First-principles data

- ZrIrAgIn (space group F4̄3m): GGA-PBEsol wavenumber of the lowest-lying optical phonon at the Brillouin zone centre (negative if imaginary) 80.05 cm-1
- TiIr₂Ga (space group I4/mmm): r²SCAN wavenumber of the lowest-lying optical phonon at the Brillouin zone centre (negative if imaginary) 117.8 cm-1
- MgCd3O4 (space group P-43m): HISS wavenumber of the lowest-lying optical phonon at the Brillouin zone centre (negative if imaginary) 91.96 cm-1
- SrInN (space group P4/nmm): WC wavenumber of the lowest-lying optical phonon at the Brillouin zone centre (negative if imaginary) 89.95 cm-1
- SrCaSn₂O₆ (space group P4/mmm): MACE-MPA-0 (machine-learned potential) wavenumber of the lowest-lying optical phonon at the Brillouin zone centre (negative if imaginary) -198.1 cm-1
- BaCo₂F₆ (space group P3̄1m), +0.8% uniaxial strain along [11-20]: HSE wavenumber of the lowest-lying optical phonon at the Brillouin zone centre (negative if imaginary) 82.73 cm-1
- Hg₃SSe₂ (space group P31m): PET-MAD-S 1.6 (machine-learned potential) wavenumber of the lowest-lying optical phonon at the Brillouin zone centre (negative if imaginary) 21.81 cm-1
- BeZn3Se2STe (space group Cm): HSE wavenumber of the lowest-lying optical phonon at the Brillouin zone centre (negative if imaginary) 72.45 cm-1